Calculated properties

[LDA] Pb2SnSe3 (#44): conventional cell volume = 319.2 Å³, number of atoms in the cell = 12